β-MoSi2 by DFT (r2SCAN) → cell volume (9 atoms) 119.7 Å³
CSi3 (P-4m2) by PET-OMAD-S (machine-learned potential) → cell volume 58.38 Å³, number of formula units Z 1, volume per atom 14.59 Å³
Li2RhInO4 (P-3m1) by optB88-vdW → cell volume 102.5 Å³, number of formula units Z 1
Rb2TlLuF6 (P21) by hybrid DFT (HSE06) → cell volume (20 atoms) 412.0 Å³
BaCa2Sb2 (P-3m1) by r2SCAN+rVV10 → cell volume 192.5 Å³, number of formula units Z 1
Lu2TaNbSe8 (C2) by PET-OMat-S (machine-learned potential) → cell volume (24 atoms) 587.1 Å³
ScInGeS (P3m1) by DFT (LDA) → cell volume (Z = 1) 93.11 Å³
ZrPtS2Se2 (P3m1) by PBE+D3(BJ) → cell volume (12 atoms) 258.6 Å³, volume per atom 21.55 Å³
HfSnO4 (Cmmm) by PET-MAD-S 1.6 (machine-learned potential) → cell volume (Z = 2) 147.9 Å³, volume per atom 12.32 Å³
Zr5AgHg2 (I4/mcm) by DFT (r2SCAN) → cell volume (Z = 4) 693.1 Å³
NiBeSi (Pnma) by DFT (r2SCAN) → cell volume (Z = 4) 121.4 Å³
Fe4Ir4Mn4AlGa3 (P-43m) by DFT (r2SCAN) → cell volume 216.2 Å³, number of atoms in the cell 16